First-principles data

When Ti3Ir2Ga3 in P-62m, #189 is calculated with DFT (r2SCAN), the volume of the unit cell (Z = 1) is 125.8 Å³.